Q: What does rVV10 give for NbTa2TiS8 (No. 10)?
A: The unit cell volume (Z = 1) is 238.4 Å³.

Q: What does rev-vdW-DF2 give for PbSe (Immm)?
A: The cell volume (4 atoms) is 117.6 Å³.

Q: What does r2SCAN+SOC give for La4Ba2SO7 (No. 160)?
A: The unit-cell volume (hexagonal axes, Z = 3) is 908.9 Å³ and the volume per atom is 21.64 Å³.

Task: estimate the LDA result for AlPt5P (No. 123).
Answer: conventional cell volume 101.3 Å³ and number of atoms in the cell 7

Q: What does r2SCAN give for AgRb3Cs4F8 (No. 12)?
A: The unit cell volume (32 atoms) is 752.6 Å³ and the volume per atom is 23.52 Å³.

Task: estimate the r2SCAN result for Co2NiCaO6 (No. 12).
Answer: volume of the conventional unit cell 220.4 Å³ and number of formula units Z 2

Q: What does r2SCAN give for Sc2CrRh5B2 (P4/mbm)?
A: The unit cell volume (20 atoms) is 265.6 Å³.

Task: estimate the PBE result for VO2 (I4/m).
Answer: cell volume 289.9 Å³ and number of formula units Z 8

Task: estimate the LDA result for Hf3ZrSi4 (No. 25).
Answer: volume of the conventional unit cell 134.4 Å³ and number of formula units Z 1

Q: What does PET-OMat-S (machine-learned potential) give for In4Li5 (No. 164)?
A: The conventional cell volume is 176.1 Å³ and the number of formula units Z is 1.

Task: estimate the N12 result for NiTiGe (No. 189).
Answer: unit cell volume (9 atoms) 120.7 Å³

Q: What does SevenNet-l3i5 (machine-learned potential) give for ordered In1.5Al0.5O3 (No. 155)?
A: The unit cell volume (hexagonal axes) is 722.0 Å³, the number of atoms in the cell is 60 and the volume per atom is 12.03 Å³.

Q: What does PBE+D3(BJ) give for WSeS (No. 12)?
A: The volume of the conventional unit cell is 449.3 Å³, the number of formula units Z is 8 and the volume per atom is 18.72 Å³.

Q: What does r2SCAN give for AlErGeO5 (No. 55)?
A: The unit cell volume is 332.8 Å³ and the number of formula units Z is 4.

Task: estimate the r2SCAN result for AgTiO3 (Pbcm).
Answer: cell volume (20 atoms) 243.8 Å³

Q: What does r2SCAN give for Pt2LiB (P-3m1)?
A: The cell volume V (Z = 1) is 54.31 Å³ and the volume per atom is 13.58 Å³.

Q: What does r2SCAN give for NiMoSi (No. 62)?
A: The unit cell volume is 150.6 Å³, the number of atoms in the cell is 12 and the volume per atom is 12.55 Å³.

Q: What does r2SCAN give for CsAlS2O8 (No. 147)?
A: The cell volume (12 atoms) is 175.6 Å³ and the volume per atom is 14.63 Å³.

Task: estimate the PBEsol result for SiNiGe (No. 62).
Answer: volume of the conventional unit cell 170.0 Å³ and number of formula units Z 4

Q: What does LDA give for rock-salt TiC (Fm-3m)?
A: The cell volume is 77.55 Å³ and the number of atoms in the cell is 8.

Task: estimate the SevenNet-0 (machine-learned potential) result for NbTaRuO6 (No. 12).
Answer: cell volume 424.0 Å³ and number of formula units Z 4

Q: What does LDA give for CuSiSbS (No. 160)?
A: The unit cell volume (hexagonal axes) is 248.6 Å³ and the number of atoms in the cell is 12.

Q: What does PBEsol give for Cu2SrSiAs (No. 107)?
A: The unit-cell volume is 173.6 Å³ and the number of formula units Z is 2.

Task: estimate the r2SCAN+D4 result for Cu4O(SO4) (I-4).
Answer: unit cell volume (20 atoms) 241.0 Å³

Task: estimate the rev-vdW-DF2 result for WMo3Se8 (No. 187).
Answer: cell volume V 248.5 Å³ and number of formula units Z 1

Q: What does r2SCAN give for alpha-CdSO4 (No. 31)?
A: The unit cell volume is 146.9 Å³ and the number of atoms in the cell is 12.

Task: estimate the r2SCAN result for ordered Ge0.125Sn0.875 (No. 215).
Answer: volume of the unit cell (8 atoms) 269.4 Å³ and volume per atom 33.68 Å³

Q: What does PET-OMat-S (machine-learned potential) give for Li2PtAl (F-43m)?
A: The cell volume (Z = 4) is 220.9 Å³.

Task: estimate the r2SCAN result for YTlSe2 (R-3m).
Answer: cell volume (hexagonal axes, 12 atoms) 349.8 Å³ and volume per atom 29.15 Å³

Q: What does PBEsol give for PbAlNb6 (No. 200)?
A: The conventional cell volume is 142.4 Å³, the number of formula units Z is 1 and the volume per atom is 17.80 Å³.

Task: estimate the r2SCAN result for NbSiO4 (No. 140).
Answer: conventional cell volume (24 atoms) 225.4 Å³ and volume per atom 9.390 Å³

Task: estimate the r2SCAN0 result for fluorite-type LaH2 (Fm-3m).
Answer: unit-cell volume 181.9 Å³, number of formula units Z 4 and volume per atom 15.16 Å³